Compound  Symmetry  Functional  Remark  Result
MgYPdGa  F-43m  r2SCAN  -  volume of the unit cell 311.8 Å³; number of atoms in the cell 16; volume per atom 19.49 Å³
TiIrPtNi  Pmmm  MACE-MPA-0 (machine-learned potential)  -  unit-cell volume 56.02 Å³; number of formula units Z 1; volume per atom 14.00 Å³
RuCuBi2O6  R3  r2SCAN  not the ground state; doubtful  unit cell volume (hexagonal axes, Z = 3) 379.6 Å³
cubic La2O3  Ia-3  optB86b-vdW  -  volume of the unit cell 1458 Å³; number of formula units Z 16
Ce3PaSc2  I41/amd  r2SCAN  -  cell volume 625.0 Å³; number of atoms in the cell 24; volume per atom 26.04 Å³
BiPO4 (bismuth(III) phosphate)  I41/amd  r2SCAN  -  unit-cell volume (Z = 4) 313.9 Å³
KAu4Sn2  I4/mcm  r2SCAN  -  volume of the conventional unit cell 662.8 Å³; number of formula units Z 4; volume per atom 23.67 Å³
Hf5In2Sn  I4/mmm  PBEsol  -  cell volume V 334.0 Å³; number of formula units Z 2
CoCu  P2/m  MEAM (force field)  -  cell volume V (8 atoms) 93.06 Å³
Ga6AsP3Sb2  P1  r2SCAN  -  volume of the unit cell (Z = 1) 279.0 Å³
RbCdCl3 (rubidium cadmium trichloride)  P63/mmc  PET-OMat-S (machine-learned potential)  -  unit cell volume 309.7 Å³; number of formula units Z 2
La4MnOS6  P63mc  r2SCAN  not the ground state  cell volume 537.8 Å³; number of atoms in the cell 24
LaAlNb2O8  Cm  PBE  -  unit cell volume (24 atoms) 356.6 Å³
VAg  P21/m  MACE-MPA-0 (machine-learned potential)  doubtful  conventional cell volume (Z = 2) 62.81 Å³; volume per atom 15.70 Å³
InAlO3  R3c  PW91  -  unit cell volume (hexagonal axes) 315.6 Å³; number of atoms in the cell 30
SnCdO2  P4mm  rVV10  -  unit cell volume 71.73 Å³; number of atoms in the cell 4
Fe2SiP  Pmc21  PBEsol  -  unit-cell volume 88.01 Å³; number of atoms in the cell 8
MnFeB8  P2/m  HSE06  -  unit-cell volume (10 atoms) 70.59 Å³
InAl3P2As2  Cm  MACE-MPA-0 (machine-learned potential)  -  conventional cell volume 372.6 Å³; number of formula units Z 2
Sr2TiHfO6  I4/m  PBEsol  -  conventional cell volume 252.2 Å³; number of formula units Z 2
Cr3Si-type Nb3Rh  -  r²SCAN+SOC  -  volume of the unit cell (Z = 2) 136.4 Å³
V2AlAs3  P21  r²SCAN+rVV10  -  cell volume V 868.8 Å³; number of formula units Z 8; volume per atom 18.10 Å³
LiHg3O2  R-3m  LDA  -  volume of the unit cell (hexagonal axes) 311.9 Å³; number of formula units Z 3
Ba2DyBiO6  C2/m  r2SCAN  -  unit-cell volume 317.8 Å³; number of formula units Z 2
K3BaSe2Cl  P4/mmm  rev-vdW-DF2  -  unit cell volume (Z = 1) 277.2 Å³
Ag (elemental silver)  Fm-3m  PET-OMAD-S (machine-learned potential)  -  volume of the conventional unit cell (4 atoms) 66.40 Å³; volume per atom 16.60 Å³
C21H16N2O  Cc  r²SCAN+rVV10  -  unit cell volume (160 atoms) 1446 Å³
InGaPAs  R3m  GFN1-xTB (tight binding)  -  cell volume V (hexagonal axes) 293.1 Å³; number of atoms in the cell 12
Fe2Pt2Ni  I4mm  PBEsol  -  unit cell volume (Z = 2) 127.4 Å³; volume per atom 12.74 Å³
TiAgSn  P63/mmc  r2SCAN  -  volume of the conventional unit cell (6 atoms) 113.1 Å³
CBrN  R3m  MACE-MPA-0+D3(BJ) (machine-learned potential)  -  unit cell volume (hexagonal axes) 237.8 Å³; number of atoms in the cell 9
fcc cobalt metal  -  PBEsol  -  unit-cell volume (4 atoms) 41.67 Å³